Simulation summary

According to r2SCAN+rVV10, AuSn2Te [R3m] has an imaginary part of the interband dielectric function at 3 eV of 11 and an imaginary part of the interband dielectric function at 5 eV of 4.0. At the r2SCAN+rVV10 level, PrCoGe2 [Cmcm] (remark: 4f moments left out) shows a largest atomic magnetic moment of 0.66 μ_B, a saturation magnetic polarisation J_s of 0.00 T, an absolute value of the spin polarization at E_F of 0.00 % and a ferromagnetic stabilization energy relative to the lowest competing magnetic order of -5 meV per magnetic atom. At the r2SCAN meta-GGA level, KPO2F2 [Pnma] shows a highest longitudinal-optic (LO) polar mode frequency of 1369 cm^-1. According to r2SCAN+U, LaCrRuO6 [P-1] has a mean atomic volume of 12.9 Å³ per atom. At the HSE06 + spin-orbit coupling level, valence-band holes in Cs2Al2O(AsO4)2 [P-1] (remark: The holes are so heavy that they may hop rather than move in bands, which the calculation assumes) shows a thermoelectric power at 300 K and a carrier density of 1e+18 cm⁻³ of 776 μV/K, a thermoelectric power at 300 K and a carrier density of 1e+19 cm⁻³ of 578 μV/K, a thermoelectric power at 300 K and a carrier density of 1e+20 cm⁻³ of 380 μV/K and a thermoelectric power at 300 K and a carrier density of 1e+21 cm⁻³ of 181 μV/K. At the r2SCAN meta-GGA level, B2 NiAl [Pm-3m] (+1% uniaxial strain along [110]) (remark: without LO-TO splitting) shows an ω_max(Γ) of 313 cm^-1. At the PET-OMAD-S (machine-learned potential) level, SrLaAg2Ga2 [P-3m1] (under uniaxial strain of +2.4% in the [11-20] direction, other dimensions fixed) (remark: without LO-TO splitting) shows an ω_max(Γ) of 158 cm^-1. According to r2SCAN meta-GGA, La6FeAl2 [P-62m] has a ΔH_f of -0.14 eV per atom. According to HSE06 fit to orders, Monte Carlo, Ca4Cu3TiO9 [Ima2] (transition: Néel) has a T_N from exchange constants fitted to HSE06 energies of spin configurations of 272 K. According to HSE06 + spin-orbit coupling, electrons in AgCuIn2Sn2S8 [Imm2] has a peak relaxation-time-normalized power factor at 300 K of 3.7 ×10¹⁰ W/(m K² s), a peak relaxation-time-normalized power factor at 600 K of 12 ×10¹⁰ W/(m K² s) and a peak relaxation-time-normalized power factor at 900 K of 23 ×10¹⁰ W/(m K² s). According to r2SCAN with HSE06 band edges, O vacancy in AuOF [R-3] (remark: further charges may be stable) has a N_unpaired (q = 0) of 0.00 and a N_unpaired (q = -1) of 1. At the HSE06 hybrid DFT level, ZnSb2SeSCl2 [Cm] (same cell size and shape as HgSb2SeSCl2) shows an energy at which optical absorption first reaches 10 per micrometre of 1.511 eV, a reflectivity at 589 nm of 30.43 %, a refractive index at 589 nm of 2.840, a k (589 nm) of 1.258, a refractive index at 193 nm of 1.203 and a k (193 nm) of 2.103. According to HSE06 hybrid DFT, Cu2GaAlS4 [I-4] (+3% axial strain in the [110] direction) has a mean atomic volume of 19.0 Å³ per atom. At the r2SCAN meta-GGA level, MgIrSi2 [Cmcm] shows an imaginary part of the interband dielectric function at 3 eV of 17 and an imaginary part of the interband dielectric function at 5 eV of 10. According to r2SCAN+rVV10 shifted to the HSE06 gap, WMoTe2Se2 [P3m1] has a n(E ⊥ c) at 589 nm of 4.89 and a refractive index at 589 nm for light polarized along c of 3.77. According to WC, Ag2AlGaS4 [P2221] (superlattice period 2 + 2) (remark: doubtful: it includes the strain energy of another functional's geometry) has a ΔH_f of -0.64 eV per atom. According to r2SCAN+rVV10 with HSE06 band edges, the 2D heterostructure MoSeS/WSeTe (remark: this method failed a lab check: barrier for holes) has a valence band discontinuity ΔE_v (positive if higher in WSeTe) of 1.534 eV. According to r2SCAN+rVV10, C20H12MnN2O4 [C2/c] has an energy above hull (E_hull) of 189 meV/atom, a cohesive energy E_c of 5.54 eV per atom and a ρ of 1.66 g/cm3. According to r2SCAN+rVV10 with HSE06 band edges, a Cs_Cd center in hexagonal CsCdBr3 (remark: further charges may be stable) has a no-phonon line energy for electron trapping by the defect in charge state 0 of 2.79 eV, a reorganization energy for electron capture by the q = 0 defect of 1.52 eV, an average vibrational quantum for electron capture by a centre of charge 0 of 17 meV, a classical nonradiative multiphonon (NMP) barrier for electron capture in charge state 0 of 0.27 eV, a peak emission energy E_em for electron capture at charge 0 (if radiative) of 1.27 eV and an emission linewidth at 300 K for electron capture by the 0 charge state of 0.67 eV. According to r2SCAN meta-GGA, BiAlO3 [Pcca] has a root mean square displacement (RMSD) of Bi along the crystallographic a axis at 298 K of 0.078 Å, an rms displacement of Bi along the b axis at 298 K of 0.085 Å, a root-mean-square displacement of bismuth along the c axis at 298 K of 0.076 Å, a root mean square displacement (RMSD) of Al along the crystallographic a axis at 298 K of 0.071 Å, an rms displacement of Al along the b axis at 298 K of 0.065 Å and a root-mean-square displacement of aluminum along the c axis at 298 K of 0.074 Å. According to r2SCAN+rVV10, La4P3Se [Cmmm] has a mean atomic volume of 27.7 Å³ per atom. At the r2SCAN meta-GGA level, spinel CuCr2S4 shows an rms vibrational amplitude of copper along a single axis at T = 0 K of 0.045 Å, an rms vibrational amplitude of chromium along a single axis at T = 0 K of 0.043 Å and an rms vibrational amplitude of sulfur along a single axis at T = 0 K of 0.048 Å. According to r2SCAN+U, MgNi2O4 [P-1] has an electron effective mass of 4.50 mₑ. According to r2SCAN+U, BaPr2NiO5 [Immm] has a C44 of 45.1 GPa, a C55 of 78.7 GPa and a C66 of 33.7 GPa.